Calculated properties

At the r²SCAN+SOC level, Mn4 Ni3 Pd2 Pt1 (P4mm, tetragonal) shows a DOS within ~0.2 eV of E_F of 0.520 states/eV per atom, a highest spin moment of any atom of 3.939 Bohr magnetons and a largest single-atom μ_orb (magnitude) of 0.063 Bohr magnetons.

According to HLE17, Pb1 S3 Sn1 (Cmcm, orthorhombic) has an electron effective mass m* of 0.84 mₑ.

At the r2SCAN level, Br2 I1 Tl3 (P-3m1, trigonal) shows an E_g (r2SCAN, no SOC) of 2.33 eV.

According to r2SCAN, Bi1 O6 Sr2 V1 (Cmc2_1, orthorhombic) (at T = 300 K) has a cubic force at classical thermal amplitudes (% of harmonic) of 15, a four-phonon share of heat-carrying phonon scattering in per cent of 15 and a percentage of lattice thermal conductivity from wave-like tunnelling of 18.

At the r2SCAN level, a dilute Ru solute in Ni3Sn4 (C2/m) (remark: it replaces Ni) shows a ΔH_sol at saturation of 0.46 eV and a volume change of 5.5 Å³ per solute atom.

According to r2SCAN, Co4 Ga2 La3 (C2/m, monoclinic) has a La 5d orbital occupancy per atom of 2.3, a barycentre of the filled part of the La 5d band referenced to the Fermi energy of -2.01 eV, a La 4f orbital occupancy per atom of 0.2, a barycentre of the filled part of the La 4f band referenced to the Fermi energy of -1.46 eV, a Co 3d orbital occupancy per atom of 7.8 and a barycentre of the filled part of the Co 3d band referenced to the Fermi energy of -2.22 eV.

At the r²SCAN+rVV10 level, hexagonal aluminum nitride (10-10) covered by orthorhombic magnesium silicon nitride (120), lattice match 2 shows an interfacial work of separation of 4.81 J/m^2, a shortest interatomic distance across the interface of 1.78 Å and an interface dipole of -0.348 eV.

According to r2SCAN, the (100) face of In1 Re1 Zr2 (Fm-3m, cubic) has a specific surface energy of 1.64 J/m^2.

According to PET-OMat-S (machine-learned potential), Cr8 Re1 (I4/mmm, tetragonal) has a K_0 of 221 GPa.

At the r2SCAN level, Ir1 Pd3 Sn4 (Pm, monoclinic) shows a color coordinate L* of 79, a CIE a* of 0.00, a b* value of 3 and a chroma in the CIE L*a*b* colour space of 3.

According to r²SCAN with HSE06 band edges, a chlorine dopant on a selenium site (Cl_Se) in Bi1 Ru1 Se1 (P2_1/c, monoclinic) (under the most favorable growth conditions for the defect) (remark: further charges may be stable) has a formation energy at the VBM for charge state +1 of 0.89 eV and a formation energy at the VBM for charge state 0 of 1.83 eV.

At the HSE06 level, Au1 Ge1 Sc1 (F-43m, cubic) shows a calculated direct band gap of 1.26 eV, a calculated E_gap with SO coupling of 0.34 eV and a calculated SOC-corrected minimum direct gap of 1.06 eV.

At the PET-OMat-S (machine-learned potential) level, W6RuCo (Pm-3) shows a frequency of the lowest Γ-point optical mode (negative values denote imaginary frequencies) of 85.05 cm^-1.

According to r²SCAN+rVV10, amorphous As29Si22Ge19Se30 (remark: a learned potential made the glass; this method failed its lab check; its conductivities tend to be low) has a vibrational thermal conductivity at 600 K in the Allen–Feldman model of 0.209 W/mK.

According to r2SCAN, Ti2FePdPt2Al2 (P-4m2) has a ρλ figure of merit along the worst transport axis of 17.4 ×10⁻¹⁶ Ω m².

At the PBEsol level, monoclinic gallium oxide (under biaxial strain of +3% in the (010) plane, other dimensions fixed) shows an elastic strain energy of 21.74 meV atom⁻¹ and a mean in-plane stress (negative in compression) of 10.68 GPa.